DFT results

Y$_{2}$PtGe$_{2}$ (C2/m, monoclinic) by DFT (r2SCAN) -> magnetisation 0.036 T, spin polarisation at Fermi level 50 %
CuPtCrO$_{6}$ (C2/c, monoclinic) by r²SCAN+U -> magnetisation 0.13 T, spin polarisation at Fermi level -100 %
CuV5O12 (C2) by r²SCAN+U -> magnetisation 0.098 T
nickelous oxide (Fm-3m, cubic) by r²SCAN+U -> magnetisation 0.00 T, lead of parallel spins over the best other order -109.6 meV per magnetic atom
La$_{4}$IrSi (P2$_{1}$/m, monoclinic) by DFT (r2SCAN) -> magnetisation 0.043 T, spin polarisation at Fermi level 9 %
Fe$_{2}$Pd$_{8}$In (C2/m, monoclinic) by DFT (r2SCAN) -> magnetisation 0.59 T, spin polarisation at Fermi level -44 %